Simulation summary

We ran PBE on In2TeS [R-3m] and found that its cell volume V (hexagonal axes, 12 atoms) is 328.6 Å³.
When Hf4Zr2FeAs2 [Amm2] is calculated with HSE06, the cell volume V (Z = 2) is 339.8 Å³.